- monoclinic IrSiTe (#14), n-type carriers: HSE06 + spin-orbit coupling largest ratio of power factor to scattering time at 300 K 28 ×10¹⁰ W/(m K² s), largest ratio of power factor to scattering time at 600 K 58 ×10¹⁰ W/(m K² s), largest ratio of power factor to scattering time at 900 K 73 ×10¹⁰ W/(m K² s)